{"compound": "alpha-Nb2C", "space_group": "#62", "method": "DFT (LDA)", "volume of the conventional unit cell (12 atoms) [Å³]": 162.5}
{"compound": "Mg2SnGeAs4", "space_group": "#82", "method": "DFT (r2SCAN)", "unit cell volume (16 atoms) [Å³]": 417.6}
{"compound": "GeTe", "space_group": "#194", "method": "rev-vdW-DF2", "volume of the unit cell [Å³]": 109.9, "number of atoms in the cell": 4}
{"compound": "Pd8Ga", "space_group": "#139", "method": "DFT (r2SCAN)", "cell volume (18 atoms) [Å³]": 265.7}
{"compound": "Cd4Pt2InAl", "space_group": "#187", "method": "DFT-PBEsol", "conventional cell volume [Å³]": 152.1, "number of formula units Z": 1}
{"compound": "Be15FeO16", "space_group": "#8", "method": "PBE0", "conventional cell volume (64 atoms) [Å³]": 456.3}
{"compound": "Ba2GdInSe5", "space_group": "#36", "method": "r²SCAN0", "volume of the unit cell [Å³]": 1097, "number of atoms in the cell": 36}
{"compound": "MoCu3", "space_group": "#123", "method": "DFT (r2SCAN)", "conventional cell volume (Z = 1) [Å³]": 50.08, "volume per atom [Å³]": 12.52}
{"compound": "YMoO4", "space_group": "#15", "method": "HSE03", "volume of the unit cell (Z = 4) [Å³]": 290.5}
{"compound": "V6MoMn", "space_group": "#123", "method": "hybrid DFT (HSE06)", "unit cell volume (Z = 1) [Å³]": 102.9}
{"compound": "ZrSb2O7", "space_group": "#15", "method": "DFT (r2SCAN)", "cell volume (40 atoms) [Å³]": 476.4}
{"compound": "Ba3Fe8Ge3As5", "space_group": "Amm2", "method": "DFT (r2SCAN)", "cell volume (Z = 2) [Å³]": 854.2}